Simulation summary

Q: What does r2SCAN give for ScPt₃ (P6₃/mmc)?
A: The volume of the conventional unit cell (Z = 2) is 127.2 Å³.

Q: What does PBEsol give for Sc3Cu4Si2 (P-62m)?
A: The volume of the conventional unit cell (9 atoms) is 135.5 Å³.

Task: estimate the BEEF-vdW result for HfVCN (Pmn21).
Answer: unit-cell volume (Z = 2) 87.94 Å³

Q: What does PET-OMat-S (machine-learned potential) give for Cd8SeS3Te4 (C2)?
A: The cell volume is 1004 Å³ and the number of formula units Z is 2.

Task: estimate the r2SCAN result for Tm₃Pd₄Ge₄ (Immm).
Answer: unit cell volume (22 atoms) 398.6 Å³ and volume per atom 18.12 Å³

Task: estimate the HSE06 result for Sr2PdAl2Ga (P-6m2).
Answer: unit cell volume (6 atoms) 155.0 Å³

Task: estimate the r2SCAN result for RbGd₂H₂S₂ (R-3m).
Answer: cell volume (hexagonal axes, 21 atoms) 442.5 Å³ and volume per atom 21.07 Å³

Q: What does r2SCAN+U give for MgCoO2 (P4/m)?
A: The volume of the conventional unit cell is 189.8 Å³, the number of atoms in the cell is 20 and the volume per atom is 9.490 Å³.

Q: What does MACE-MPA-0 (machine-learned potential) give for Ga₃Sc₂AlP₆ (P31m)?
A: The cell volume V is 273.1 Å³, the number of formula units Z is 1 and the volume per atom is 22.76 Å³.

Task: estimate the PBE result for CuAgAl₂S₂Se₂ (P1).
Answer: conventional cell volume (Z = 1) 174.7 Å³ and volume per atom 21.84 Å³

Q: What does r2SCAN give for Ba₂OsO₃N (Cmcm)?
A: The unit cell volume is 427.0 Å³ and the number of formula units Z is 4.

Q: What does HSEsol give for Mg5HfTa2N8 (P-1)?
A: The unit cell volume is 165.4 Å³ and the number of atoms in the cell is 16.

Task: estimate the r2SCAN result for Mg₂PaN₃ (C2/m).
Answer: unit-cell volume (24 atoms) 303.1 Å³ and volume per atom 12.63 Å³

Q: What does PBE give for YAl3B2N6 (P3m1)?
A: The unit cell volume (12 atoms) is 122.6 Å³.

Task: estimate the r2SCAN result for YTi5Al4 (P4/mmm).
Answer: conventional cell volume (10 atoms) 174.7 Å³

Q: What does r2SCAN give for LiCaVO₄ (Imma)?
A: The volume of the unit cell (28 atoms) is 351.7 Å³ and the volume per atom is 12.56 Å³.

Q: What does r2SCAN give for Sr₃CdTiN₄ (P4/nmm)?
A: The unit cell volume is 319.7 Å³ and the number of atoms in the cell is 18.

Q: What does r2SCAN give for Co₄Ni₃Pt₃Cu₂ (I4/mmm)?
A: The unit cell volume (24 atoms) is 290.4 Å³ and the volume per atom is 12.10 Å³.

Q: What does r2SCAN give for Cr₂C (Pnma)?
A: The unit-cell volume (12 atoms) is 120.1 Å³.

Task: estimate the PBEsol result for GaN (P63/mmc).
Answer: unit cell volume (4 atoms) 38.52 Å³

Q: What does r2SCAN give for Zn₂Ga₅Al₂ (Ima2)?
A: The unit-cell volume (36 atoms) is 631.8 Å³.

Q: What does r2SCAN give for SrMgO₂ (P3₁21)?
A: The volume of the unit cell (Z = 3) is 183.6 Å³.

Q: What does mBEEF give for YLuSi₂O₇ (C2)?
A: The volume of the unit cell (Z = 2) is 283.1 Å³.

Q: What does r2SCAN give for InGaAsSb (R3m)?
A: The cell volume (hexagonal axes) is 691.1 Å³ and the number of atoms in the cell is 24.

Q: What does r2SCAN+rVV10 give for InBN₂ (P-4m2)?
A: The unit cell volume is 39.90 Å³ and the number of atoms in the cell is 4.

Q: What does r2SCAN give for MnFeGa (P6₃/mmc)?
A: The cell volume (6 atoms) is 79.98 Å³.

Q: What does HSE06 give for TaCo (Pmma)?
A: The volume of the conventional unit cell is 165.3 Å³ and the number of atoms in the cell is 12.

Task: estimate the PET-OMAD-S (machine-learned potential) result for MgZnAl4O8 (F-43m).
Answer: cell volume 532.3 Å³ and number of formula units Z 4

Task: estimate the r2SCAN+SOC result for KAuS (Pnma).
Answer: cell volume (Z = 4) 371.3 Å³

Task: estimate the PBEsol result for GaAlPSb (R3m).
Answer: unit cell volume (hexagonal axes) 291.6 Å³ and number of atoms in the cell 12

Q: What does r2SCAN+U give for Ni₃MnO₆ (R3)?
A: The unit cell volume (hexagonal axes, Z = 3) is 278.4 Å³.

Task: estimate the r2SCAN result for SnGeSiN₄ (P2₁/m).
Answer: volume of the unit cell (14 atoms) 181.6 Å³